Simulation summary

With r2SCAN with HSE06 band edges, we obtain for the Va_O defect in lithium ditungstate (space group P-1) (site 2i at 0.08 0.71 0.87, in the growth that favours it most) a formation energy with Fermi level at valence band top (charge +2) of -4.19 eV, a formation energy with Fermi level at valence band top (charge +1) of -0.90 eV and a formation energy with Fermi level at valence band top (charge 0) of 3.44 eV.

Calculations on the Ta_Al defect in titanite-type CaAlTaO5 (in the growth that favours it most) with r2SCAN with HSE06 band edges (remark: further charges may be stable) yield a formation energy with Fermi level at valence band top (charge +2) of -7.04 eV.

Calculations on the Va_Si defect in cadmium oxyorthosilicate (space group P4/nmm) (in the growth that favours it most) with r2SCAN with HSE06 band edges (remark: further charges may be stable) yield a formation energy with Fermi level at valence band top (charge +4) of 1.57 eV, a formation energy with Fermi level at valence band top (charge +3) of 1.72 eV, a formation energy with Fermi level at valence band top (charge +2) of 2.33 eV, a formation energy with Fermi level at valence band top (charge +1) of 3.84 eV, a formation energy with Fermi level at valence band top (charge 0) of 5.53 eV and a formation energy with Fermi level at valence band top (charge -1) of 7.92 eV.

With r2SCAN with HSE06 band edges, we obtain for the Al_Cu defect in CuAlSeS (space group I212121) (in the growth that favours it most) (remark: further charges may be stable) a formation energy with Fermi level at valence band top (charge +2) of -0.87 eV, a formation energy with Fermi level at valence band top (charge 0) of 2.62 eV, a formation energy with Fermi level at valence band top (charge -1) of 5.14 eV and a formation energy with Fermi level at valence band top (charge -2) of 7.80 eV.